Calculated properties

Calculations on Al2N10 (R-3m, no. 166) with DD-r2SCANH yield an excess of the least direct gap over the band gap by DD-r2SCANH of 0.00 eV.

With DD-r2SCANH with spin-orbit coupling, we obtain for GaBe2CuS4 (I-42m, no. 121) an excess of the least direct gap over the band gap by DD-r2SCANH of 0.23 eV.

With DD-r2SCANH with spin-orbit coupling, we obtain for ZnMgK2F6 (Fm-3m, no. 225) an excess of the least direct gap over the band gap by DD-r2SCANH of 0.00 eV.